Compound	Symmetry	Case	Method	Remark	Result
tetragonal Ba₂FHfO₄Rb	I4/mcm, tetragonal	-	DFT-HSE06	-	calculated smallest valence-to-conduction band separation at the same k-point 5.68 eV
rhombohedral LuN₂Y	R3̄m, rhombohedral	-	DFT-r2SCAN	-	lutetium electric field gradient (V_zz) 1.98 ×10²¹ V/m²; Lu quadrupolar asymmetry parameter η_Q 0.00; Lu NQCC (absolute value) 167 MHz; maximum lutetium nuclear quadrupole resonance (NQR) frequency 35.7 MHz; yttrium electric field gradient (V_zz) -0.98 ×10²¹ V/m²; Y quadrupolar asymmetry parameter η_Q 0.00
η-AuSn₄	Ccce, orthorhombic	-0.8% axial strain in the [001] direction	DFT-r2SCAN	-	maximum first-shell bond length around gold 2.897 Å; mean transverse normal strain 0.257 %
Rb5AuI4	I4/mmm	-	DFT-r2SCAN	without LO-TO splitting	maximum zone-center phonon frequency (no LO-TO splitting) 91 cm⁻¹
monoclinic B₃Cd₄O₁₀Y	Cm, monoclinic	-	vdW-DF-cx	-	heat of formation -2.1 eV per atom
monoclinic Al₆F₂₁NaRb₂	C2, monoclinic	point defect Nd_Na, at the chemical potential limit most favorable to the defect	r²SCAN with HSE06 band edges	further charges may be stable; By its imaginary polar vibration the perfect crystal would distort at 0 K, and these numbers are for the undistorted form	formation energy ΔE_f with the Fermi level at the center of the bandgap -2.60 eV
tetragonal AgFePdPt	P4mm, tetragonal	-	DFT-r2SCAN	-	lightness in the CIE L*a*b* color space 80; colour parameter a* 2; yellowness (b*) -4; CIE 1976 a,b chroma 4
monoclinic Ag₂F₈Zn₃	C2/m, monoclinic	point defect Va_F, crystallographic position 8j, x/a = 0.1, y/b = 0.22, z/c = 0.19	r²SCAN with HSE06 band edges	-	(+1/-1) transition level above the valence band 2.53 eV; (+1/-1) transition level below the conduction band 1.07 eV